Sc4NiB14 (P4/mnc) by r2SCAN → absorptive part of the interband relative permittivity at 3 eV 10, absorptive part of the interband relative permittivity at 5 eV 8.4
Ca2Pt6Ge (C2/m, no. 12) by r2SCAN → absorptive part of the interband relative permittivity at 3 eV 12, absorptive part of the interband relative permittivity at 5 eV 6.1